- cubic VFe2Co in #216: r2SCAN E_above_hull 70 meV atom⁻¹, crystal binding energy relative to isolated atoms 4.78 eV/atom, electronic density of states at the Fermi level N(EF) 0.55 per eV per atom, bare linear specific-heat coefficient γb 5.24 mJ/(mol K²), density ρ 7.81 g/cm³